Calculated properties

r2SCAN+rVV10 predicts that tetragonal La3SnSe3 in I4/mmm has a density ρ of 6.43 g/cm3, an E_compound − E_competing phases of -5 meV per atom, an energy of cohesion of 5.45 eV atom⁻¹ and a D(E_F) of 0.30 per eV per atom.